Crystal	Space group	Functional	Magnetic moment [μB per atom]
rhombohedral Mg₂ScSbO₆	R3	r2SCAN	0.00